CaAg2Rb2Br6 in C2/m, #12 was studied in r2SCAN+rVV10, where its field gradient Vzz (Ca) equals 1.32 ×10²¹ V/m², its field gradient's asymmetry (Ca) equals 0.54, its quadrupole coupling size (Ca) equals 1.30 MHz and its highest NQR line (Ca) equals 0.271 MHz.